DFT results

- MnCN₂ (space group #194): SevenNet-l3i5 (machine-learned potential) (remark: not the ground state) cell volume (Z = 2) 94.15 Å³
- CaInFeF₆ (space group #149): DFT (r2SCAN) cell volume (9 atoms) 157.0 Å³
- HfTi₂Hg₄ (space group #139): DFT (r2SCAN) cell volume 275.5 Å³, number of atoms in the cell 14
- MnBeGeSiAs₄ (space group #82): BEEF-vdW cell volume 351.6 Å³, number of atoms in the cell 16
- Au3PS4 (space group P-43m): DFT-PBEsol cell volume 164.1 Å³, number of formula units Z 1
- K₂CuGaP₂ (space group #84): hybrid DFT (HSE06) cell volume (12 atoms) 308.6 Å³
- In₂SeS (space group #6): MACE-MPA-0+D3(BJ) (machine-learned potential) cell volume 228.7 Å³, number of atoms in the cell 8
- CaScSb2 (space group I4/mmm): PET-OMAD-S (machine-learned potential) cell volume 430.3 Å³, number of atoms in the cell 16
- In₇Pb₂ (space group #162): MS-PBEl cell volume (9 atoms) 246.4 Å³
- Ti₂IrPtNi₂Ga₂ (space group #115): DFT (r2SCAN) cell volume (Z = 1) 109.9 Å³, volume per atom 13.73 Å³
- Sr₅Ca₂Hf₇(BO₃)₁₄ (space group #146): PBE0 cell volume (hexagonal axes, Z = 3) 2512 Å³
- La₃YMg₂Te₂Se₆ (space group #14): DFT (r2SCAN) cell volume (Z = 2) 874.2 Å³
- Nb₂MoO₇ (space group #14): HSE06+D3 cell volume 455.2 Å³, number of atoms in the cell 40, volume per atom 11.38 Å³
- chalcopyrite AgInSe₂ (space group #122): DFT-PBEsol cell volume (16 atoms) 437.0 Å³
- SrLaCuCrO₅ (space group #12): DFT (r2SCAN) cell volume 457.2 Å³, number of atoms in the cell 36
- Ce₂ScB₆C₃ (space group #191): DFT (r2SCAN) cell volume 132.1 Å³, number of atoms in the cell 12, volume per atom 11.01 Å³